1. GaBP$_{2}$ (space group R3m, rhombohedral): rev-vdW-DF2 unit cell volume (hexagonal axes, 12 atoms) 191.4 Å³, volume per atom 15.95 Å³
2. HPbOCl (space group Pnma, orthorhombic): rev-vdW-DF2 unit cell volume 278.1 Å³, number of atoms in the cell 16
3. Nb6NiPt (space group Pm-3): r2SCAN meta-GGA unit cell volume 134.6 Å³, number of atoms in the cell 8
4. BaCd$_{2}$PAs (space group P4mm, tetragonal): r2SCAN meta-GGA unit cell volume 150.4 Å³, number of atoms in the cell 5
5. Mn$_{5}$Fe (space group P$\bar{6}$2m, hexagonal): r2SCAN meta-GGA unit cell volume 61.83 Å³, number of formula units Z 1
6. Ti$_{3}$IrCuIn$_{3}$ (space group P$\bar{6}$, hexagonal): PET-MAD-S 1.6 (machine-learned potential) unit cell volume 140.0 Å³, number of atoms in the cell 8
7. BaLaPt (space group Cmcm): DFT (PBE) unit cell volume (Z = 4) 446.3 Å³, volume per atom 37.19 Å³
8. rock-salt lithium fluoride: DFT (PBEsol) unit cell volume 63.92 Å³, number of atoms in the cell 8
9. Mg$_{2}$Ir$_{2}$Al (space group Immm, orthorhombic): r2SCAN+SOC unit cell volume 168.6 Å³, number of atoms in the cell 10
10. PbCu$_{16}$Hg$_{7}$Ge$_{8}$S$_{32}$ (space group Cm, monoclinic): r2SCANh unit cell volume (Z = 2) 2566 Å³, volume per atom 20.05 Å³
11. Au$_{5}$Ag$_{6}$Sn$_{3}$ (space group P3m1, trigonal): DFT (PBEsol) unit cell volume 260.1 Å³, number of atoms in the cell 14
12. ScPt$_{2}$Ga$_{4}$ (space group R$\bar{3}$m, rhombohedral): r2SCAN meta-GGA unit cell volume (hexagonal axes) 348.0 Å³, number of formula units Z 3
13. SnSi$_{5}$Ge$_{6}$ (space group Pm, monoclinic): r2SCAN meta-GGA unit cell volume (Z = 1) 270.2 Å³
14. TiBi (space group P2$_{1}$3, cubic): PET-MAD-S 1.6 (machine-learned potential) unit cell volume (8 atoms) 173.7 Å³
15. Mn$_{2}$SeTe (space group R$\bar{3}$m, rhombohedral): DFT (PBEsol) unit cell volume (hexagonal axes) 244.6 Å³, number of atoms in the cell 12
16. Ge$_{5}$Sn$_{3}$ (space group P3m1, trigonal): GFN1-xTB (tight binding) unit cell volume 218.8 Å³, number of atoms in the cell 8
17. Mg$_{3}$ZnIn$_{8}$S$_{16}$ (space group P$\bar{4}$m2, tetragonal): r2SCAN+rVV10 unit cell volume 616.3 Å³, number of formula units Z 1
18. Zr2NbNi2 (space group Immm): HSE06 hybrid DFT unit cell volume 171.5 Å³, number of formula units Z 2
19. BaCaLi$_{2}$P$_{2}$ (space group P$\bar{3}$m1, trigonal): PET-OMAD-S (machine-learned potential) unit cell volume 128.4 Å³, number of formula units Z 1
20. SrPd2GaAl (space group I-4m2): MACE-MPA-0 (machine-learned potential) unit cell volume 206.7 Å³, number of atoms in the cell 10
21. Al3AsP2 (space group P3m1): r2SCAN meta-GGA unit cell volume (6 atoms) 127.5 Å³
22. SrCaAl$_{4}$Pt$_{2}$Pb$_{2}$ (space group Amm2, orthorhombic): r2SCAN meta-GGA unit cell volume (20 atoms) 447.5 Å³
23. Rb5AgAs2 (space group R-3m): WC unit cell volume (hexagonal axes, 24 atoms) 847.3 Å³
24. Zn$_{4}$SnGeSi$_{2}$N$_{8}$ (space group P1, triclinic): DFT (PBE) unit cell volume (16 atoms) 186.4 Å³, volume per atom 11.65 Å³
25. Ba$_{2}$TiPbO$_{6}$ (space group Amm2, orthorhombic): DFT (PBEsol) unit cell volume 288.0 Å³, number of atoms in the cell 20, volume per atom 14.40 Å³
26. MnNiCl$_{2}$I$_{2}$ (space group Cm, monoclinic): DFT-LDA unit cell volume (Z = 2) 274.7 Å³, volume per atom 22.89 Å³
27. FeBe$_{3}$ (space group P4/mmm, tetragonal): r2SCAN-L (remark: not the ground state; doubtful: it relaxed to a cell whose proportions differ from the given one's by over 8%) unit cell volume 33.98 Å³, number of atoms in the cell 4
28. CdZn$_{2}$Te$_{3}$ (space group I$\bar{4}$m2, tetragonal): MACE-MPA-0 (machine-learned potential) unit cell volume 384.4 Å³, number of atoms in the cell 12
29. Al2TeS (space group Fmmm): r2SCAN meta-GGA unit cell volume 823.3 Å³, number of formula units Z 8
30. tungsten digermanide (space group I4/mmm, tetragonal): DFT (PBEsol) unit cell volume (Z = 2) 89.58 Å³, volume per atom 14.93 Å³
31. L12 ZrAl3 (space group Pm-3m): r2SCAN meta-GGA unit cell volume (Z = 1) 68.17 Å³
32. La$_{5}$LiS$_{8}$ (space group I$\bar{4}$, tetragonal): MACE-MPA-0 (machine-learned potential) unit cell volume 658.6 Å³, number of formula units Z 2